Calculated properties

ClO3Rb (No. 160) by DFT-r2SCAN => specific heat capacity at constant volume c_V (T = 298 K) 0.554 kJ/(kg K)
Al0.8Er0.2O1.5/SiGe3 by r²SCAN with hybrid band edges (remark: a learned potential made the glass; this method failed its lab check; 4f levels left out) => band offset CBM(Al0.8Er0.2O1.5) − CBM(SiGe3) 2.297 eV, band offset VBM(SiGe3) − VBM(Al0.8Er0.2O1.5) 3.719 eV
intermetallic Cu5Au6Ga (No. 10) by DFT-r2SCAN => ε″ (interband, 3 eV) 7.8, ε″ (interband, 5 eV) 5.1
ReO3Cl (P21/c) by r²SCAN+rVV10 => formation energy relative to the convex hull 0.0 meV atom⁻¹, E_coh per atom 5.03 eV per atom, ρ_calc 5.02 g/cm^3, energy of formation including the spin-orbit interaction -1.447 eV per atom